Calculated properties

SrLaAgSe3 (Cmcm) by r²SCAN+rVV10 shifted to the HSE06 gap => refractive index n (λ → ∞) 2.56, electronic dielectric constant 6.53, refractive index at a wavelength of 589 nm 2.77, Δn(λ → ∞) 0.037, birefringence at 589 nm 0.044, optical absorption edge at 1 μm⁻¹ (direct transitions only) 2.74 eV
Mg14ZnFeO16 (P4/mmm, tetragonal) by r²SCAN+U shifted to the HSE06 gap => refractive index n (λ → ∞) 1.76, electronic dielectric constant 3.10, refractive index at a wavelength of 589 nm 1.78, Δn(λ → ∞) 0.012, birefringence at 589 nm 0.014, constringence 49
Cs3US4 (Cmmm, orthorhombic) by r²SCAN+rVV10 shifted to the HSE06 gap => refractive index n (λ → ∞) 2.08, electronic dielectric constant 4.34, refractive index at a wavelength of 589 nm 2.21, Δn(λ → ∞) 0.184, birefringence at 589 nm 0.245, optical absorption edge at 1 μm⁻¹ (direct transitions only) 2.61 eV
Sr3(BO3)2 (strontium orthoborate) (R-3c, rhombohedral) by r²SCAN shifted to the HSE06 gap => refractive index n (λ → ∞) 1.69, electronic dielectric constant 2.86, refractive index at a wavelength of 589 nm 1.71, Δn(λ → ∞) 0.084, birefringence at 589 nm 0.088, constringence 64
K2Pu2ZrSe6 (C2/m, monoclinic) by r²SCAN+rVV10 shifted to the HSE06 gap => refractive index n (λ → ∞) 2.37, electronic dielectric constant 5.63, refractive index at a wavelength of 589 nm 2.65, Δn(λ → ∞) 0.364, birefringence at 589 nm 0.660, optical absorption edge at 1 μm⁻¹ (direct transitions only) 2.30 eV
LiNbO3 (lithium metaniobate) (C2/m, monoclinic) by r²SCAN shifted to the HSE06 gap => refractive index n (λ → ∞) 2.01, electronic dielectric constant 4.06, refractive index at a wavelength of 589 nm 2.06, Δn(λ → ∞) 0.142, birefringence at 589 nm 0.158, constringence 30; vs measured: LiNbO3 (R3c): refractive index = 2.272 (single crystal, at 700 nm), electronic permittivity = 4.5 (single crystal, at 1060 nm, square of refractive index at 1.06 um), size of the birefringence = 0.0898 (single crystal, at 650 nm)
CaHf15O31 (P1, triclinic) by r²SCAN shifted to the HSE06 gap => refractive index n (λ → ∞) 2.08, electronic dielectric constant 4.31, refractive index at a wavelength of 589 nm 2.11, Δn(λ → ∞) 0.043, birefringence at 589 nm 0.046, constringence 47
Ba6RhP2Br3 (C2/m, monoclinic) by r²SCAN+rVV10 shifted to the HSE06 gap => refractive index n (λ → ∞) 2.58, electronic dielectric constant 6.67, refractive index at a wavelength of 589 nm 3.49, Δn(λ → ∞) 0.104, birefringence at 589 nm 0.343, optical absorption edge at 1 μm⁻¹ (direct transitions only) 2.05 eV
C20H12F4N2 (P21/c) by r²SCAN+rVV10 shifted to the HSE06 gap => refractive index n (λ → ∞) 1.95, electronic dielectric constant 3.80, refractive index at a wavelength of 589 nm 2.12, Δn(λ → ∞) 0.672, birefringence at 589 nm 0.943, optical absorption edge at 1 μm⁻¹ (direct transitions only) 3.12 eV
C13H11Cl2N (P-1, triclinic) by r²SCAN+rVV10 shifted to the HSE06 gap => refractive index n (λ → ∞) 1.87, electronic dielectric constant 3.48, refractive index at a wavelength of 589 nm 1.94, Δn(λ → ∞) 0.510, birefringence at 589 nm 0.609, constringence 15
Sr3Y2PuN6 (C2/m) by r²SCAN shifted to the HSE06 gap => refractive index n (λ → ∞) 2.72, electronic dielectric constant 7.38, refractive index at a wavelength of 589 nm 2.79, Δn(λ → ∞) 0.159, birefringence at 589 nm 0.386, optical absorption edge at 1 μm⁻¹ (direct transitions only) 1.61 eV
Cs2KTlBr6 (Fm-3m) by r²SCAN+rVV10 shifted to the HSE06 gap => refractive index n (λ → ∞) 1.81, electronic dielectric constant 3.28, refractive index at a wavelength of 589 nm 1.88, optical absorption edge at 1 μm⁻¹ (direct transitions only) 2.95 eV, calculated optical absorption onset relative to E_g 0.35 eV, optical absorption edge at 10 μm⁻¹ (direct transitions only) 3.46 eV
Tl2AgCaBr5 (Cmc21, orthorhombic) by r²SCAN shifted to the HSE06 gap+SOC => refractive index n (λ → ∞) 2.09, electronic dielectric constant 4.36, refractive index at a wavelength of 589 nm 2.18, Δn(λ → ∞) 0.029, birefringence at 589 nm 0.037, constringence 16
CsK5O2I2 (Cmmm) by r²SCAN+rVV10 shifted to the HSE06 gap => refractive index n (λ → ∞) 1.75, electronic dielectric constant 3.06, refractive index at a wavelength of 589 nm 1.84, Δn(λ → ∞) 0.030, birefringence at 589 nm 0.083, optical absorption edge at 1 μm⁻¹ (direct transitions only) 2.33 eV
Li2ScNpTe4 (P2/m, monoclinic) by r²SCAN+rVV10 shifted to the HSE06 gap => refractive index n (λ → ∞) 3.01, electronic dielectric constant 9.04, refractive index at a wavelength of 589 nm 2.77, Δn(λ → ∞) 0.450, birefringence at 589 nm 0.487, optical absorption edge at 1 μm⁻¹ (direct transitions only) 0.96 eV
LuWO4 (P2/c, monoclinic) by r²SCAN+U shifted to the HSE06 gap => refractive index n (λ → ∞) 2.24, electronic dielectric constant 5.00, refractive index at a wavelength of 589 nm 2.31, Δn(λ → ∞) 0.139, birefringence at 589 nm 0.131, optical absorption edge at 1 μm⁻¹ (direct transitions only) 1.92 eV
Rb2GeO3 (P21/c, monoclinic) by r²SCAN shifted to the HSE06 gap => refractive index n (λ → ∞) 1.62, electronic dielectric constant 2.61, refractive index at a wavelength of 589 nm 1.64, Δn(λ → ∞) 0.024, birefringence at 589 nm 0.025, constringence 46
Sr2Co(CO3)F5 (P21/c, monoclinic) by r²SCAN+U shifted to the HSE06 gap => refractive index n (λ → ∞) 1.62, electronic dielectric constant 2.62, refractive index at a wavelength of 589 nm 1.64, Δn(λ → ∞) 0.139, birefringence at 589 nm 0.158, constringence 42
Tl3TbY2Te6 (C2/m, monoclinic) by r²SCAN+rVV10 shifted to the HSE06 gap => refractive index n (λ → ∞) 2.99, electronic dielectric constant 8.95, refractive index at a wavelength of 589 nm 3.48, Δn(λ → ∞) 0.076, birefringence at 589 nm 0.084, optical absorption edge at 1 μm⁻¹ (direct transitions only) 2.36 eV
CuScOS (P2221, orthorhombic) by r²SCAN shifted to the HSE06 gap => refractive index n (λ → ∞) 2.30, electronic dielectric constant 5.29, refractive index at a wavelength of 589 nm 2.44, Δn(λ → ∞) 0.073, birefringence at 589 nm 0.063, optical absorption edge at 1 μm⁻¹ (direct transitions only) 2.86 eV
Cs6H2Br3F (C2/m, monoclinic) by r²SCAN+rVV10 shifted to the HSE06 gap => refractive index n (λ → ∞) 1.65, electronic dielectric constant 2.72, refractive index at a wavelength of 589 nm 1.68, Δn(λ → ∞) 0.015, birefringence at 589 nm 0.018, constringence 30
CsCo(SeO4)2 (P-1) by r²SCAN+U shifted to the HSE06 gap => refractive index n (λ → ∞) 1.81, electronic dielectric constant 3.27, refractive index at a wavelength of 589 nm 1.89, Δn(λ → ∞) 0.058, birefringence at 589 nm 0.092, constringence 11
AgBiSnS4 (Imma, orthorhombic) by r²SCAN+rVV10 shifted to the HSE06 gap => refractive index n (λ → ∞) 2.94, electronic dielectric constant 8.62, refractive index at a wavelength of 589 nm 3.32, Δn(λ → ∞) 0.092, birefringence at 589 nm 0.145, optical absorption edge at 1 μm⁻¹ (direct transitions only) 1.71 eV
Hf2Rh2BiSb (Pm) by r²SCAN shifted to the HSE06 gap => refractive index n (λ → ∞) 3.94, electronic dielectric constant 15.5, refractive index at a wavelength of 589 nm 4.71, Δn(λ → ∞) 0.002, birefringence at 589 nm 0.030, optical absorption edge at 1 μm⁻¹ (direct transitions only) 1.41 eV